{"formula": "As2O5", "sg": "P212121", "case": "Si on As's site, site 4a at 0.12 0.03 0.28, in equilibrium with the phases into which the crystal would decompose", "xc": "r²SCAN with HSE06 band edges", "remark": "further charges may be stable", "formation energy in the +1 charge state with the Fermi level at the valence band maximum [eV]": 2.94, "formation energy in the 0 charge state with the Fermi level at the valence band maximum [eV]": 2.15, "formation energy in the -1 charge state with the Fermi level at the valence band maximum [eV]": 3.44}
{"formula": "monoclinic calcium palladium fluoride (CaPdF₄)", "sg": "P2₁/c", "xc": "r²SCAN shifted to the HSE06 gap", "direct-transition absorption onset at α = 1 × 10⁴ cm⁻¹ [eV]": 3.92, "computed energy difference ΔE (absorption onset minus band gap) [eV]": 0.03, "direct-transition absorption onset at α = 10 × 10⁴ cm⁻¹ [eV]": 4.01, "α at 589 nm (direct transitions only) [per μm]": 0.00, "ideal solar cell efficiency for a 0.5 μm thick absorber with direct absorption only [%]": 0.1}